CdSiAsP in No. 24, n-type carriers
functional: r2SCAN + spin-orbit coupling
highest power factor over relaxation time (with a coefficient of at least 100 microvolt per K, 300 K): 6.3 ×10¹⁰ W/(m K² s)
highest power factor over relaxation time (with a coefficient of at least 100 microvolt per K, 600 K): 23 ×10¹⁰ W/(m K² s)

Ca4BiNTe in No. 63, n-type carriers
functional: r2SCAN + spin-orbit coupling
remark: The undoped crystal's own electrons and holes change the coefficient by 10 μV/K or more up to 10¹⁸ per cm³ at 900 K, and the second set's often at heavier doping and lower temperature too. Those values hang on the gap, and on giving electrons and holes the same relaxation time. r2SCAN usually makes a gap too narrow. HSE06 gives these bands a gap of 0.87 eV
highest power factor over relaxation time (300 K): 2.9 ×10¹⁰ W/(m K² s)
highest power factor over relaxation time (600 K): 8.0 ×10¹⁰ W/(m K² s)
highest power factor over relaxation time (900 K): 15 ×10¹⁰ W/(m K² s)

Ti9SnO20 in No. 12, holes
functional: HSE06 + spin-orbit coupling
highest power factor over relaxation time (300 K): 5.8 ×10¹⁰ W/(m K² s)
highest power factor over relaxation time (600 K): 14 ×10¹⁰ W/(m K² s)
highest power factor over relaxation time (900 K): 22 ×10¹⁰ W/(m K² s)

Y2Si3O3N4 melilite, holes
functional: HSE06 + spin-orbit coupling
highest power factor over relaxation time (300 K): 5.7 ×10¹⁰ W/(m K² s)
highest power factor over relaxation time (600 K): 14 ×10¹⁰ W/(m K² s)
highest power factor over relaxation time (900 K): 20 ×10¹⁰ W/(m K² s)

BaCuSi2P3 in P21/m, holes
functional: HSE06 + spin-orbit coupling
highest power factor over relaxation time (300 K): 5.5 ×10¹⁰ W/(m K² s)
highest power factor over relaxation time (600 K): 16 ×10¹⁰ W/(m K² s)
highest power factor over relaxation time (900 K): 26 ×10¹⁰ W/(m K² s)

B8 magnesium telluride, holes
functional: HSE06 + spin-orbit coupling
highest power factor over relaxation time (with a coefficient of at least 100 microvolt per K, 300 K): 5.2 ×10¹⁰ W/(m K² s)

Sr2ZnS3 in No. 62, n-type carriers
functional: r2SCAN + spin-orbit coupling
highest power factor over relaxation time (with a coefficient of at least 100 microvolt per K, 900 K): 19 ×10¹⁰ W/(m K² s)

potassium tetrabromozincate in No. 4, n-type carriers
functional: r2SCAN + spin-orbit coupling
highest power factor over relaxation time (300 K): 2.6 ×10¹⁰ W/(m K² s)
highest power factor over relaxation time (600 K): 7.0 ×10¹⁰ W/(m K² s)
highest power factor over relaxation time (900 K): 12 ×10¹⁰ W/(m K² s)

Si2(CN2)N2 in No. 41, n-type carriers
functional: HSE06 + spin-orbit coupling
highest power factor over relaxation time (300 K): 9.5 ×10¹⁰ W/(m K² s)
highest power factor over relaxation time (600 K): 30 ×10¹⁰ W/(m K² s)
highest power factor over relaxation time (900 K): 51 ×10¹⁰ W/(m K² s)

Sr2HfZrO6 in No. 225, n-type carriers
functional: r2SCAN + spin-orbit coupling
highest power factor over relaxation time (with a coefficient of at least 100 microvolt per K, 300 K): 8.9 ×10¹⁰ W/(m K² s)
highest power factor over relaxation time (with a coefficient of at least 100 microvolt per K, 600 K): 34 ×10¹⁰ W/(m K² s)

stannite Cu2HgSiTe4 in I-42m, holes
functional: r2SCAN + spin-orbit coupling
remark: The undoped crystal's own electrons and holes change the coefficient by 10 μV/K or more up to 10¹⁸ per cm³ at 300 K, up to 10¹⁹ at 600 K and up to 10²⁰ at 900 K, and the second set's often at heavier doping and lower temperature too. Those values, of which some even have their sign reversed, hang on the gap, and on giving electrons and holes the same relaxation time. r2SCAN usually makes a gap too narrow. HSE06 gives these bands a gap of 0.65 eV
highest power factor over relaxation time (300 K): 4.9 ×10¹⁰ W/(m K² s)
highest power factor over relaxation time (600 K): 19 ×10¹⁰ W/(m K² s)
highest power factor over relaxation time (900 K): 39 ×10¹⁰ W/(m K² s)

α-silver antimony sulfide in No. 15, holes
functional: HSE06 + spin-orbit coupling
highest power factor over relaxation time (300 K): 22 ×10¹⁰ W/(m K² s)
highest power factor over relaxation time (600 K): 36 ×10¹⁰ W/(m K² s)
highest power factor over relaxation time (900 K): 42 ×10¹⁰ W/(m K² s)